Computed values

compound & space group & case & theory & result \\
\hline
tetragonal Zn2HgS2Te & No. 119 & at 6 GPa & LMBJ & directionally averaged hole effective mass (harmonic mean) 0.358 mₑ \\
tetragonal MgCu2TiSe4 & No. 82 & - & hybrid DFT (HSE06) & density ρ 4.634 g/cm3; average nearest-neighbor distance 2.433 Å; a 5.696 Å; c 11.38 Å; mean distance d_avg of the 4 nearest atoms from the Se site 2.467 Å \\
tetragonal In2GaAs3(100) & No. 119 & terminated by In2GaAs3 over In2GaAs3, from the bulk band edges & hybrid DFT (HSE06) & surface ionization energy 5.18 eV \\
rhombohedral Hf2CSn & No. 166 & - & r2SCAN+SOC & E_f -0.80 eV/atom \\